DFT results

- NaPd3Si2 (Imm2): r2SCAN + SOC (remark: The undoped crystal's own electrons and holes change the coefficient by 10 μV/K or more up to 10²¹ per cm³ at 300 K, up to 10²¹ at 600 K and up to 10²¹ at 900 K, and the second set's often at heavier doping and lower temperature too. Those values, of which some even have their sign reversed, hang on the overlap, and on giving electrons and holes the same relaxation time. HSE06 gives these bands no gap) Seebeck coefficient at zero doping and 300 K with 1/τ(E) ∝ DOS(E) -13 μV/K, Seebeck coefficient at zero doping and 600 K with 1/τ(E) ∝ DOS(E) -17 μV/K, Seebeck coefficient at zero doping and 900 K with 1/τ(E) ∝ DOS(E) -20 μV/K
- SnS2 (R-3m): r2SCAN + SOC Seebeck coefficient at zero doping and 900 K with 1/τ(E) ∝ DOS(E) -977 μV/K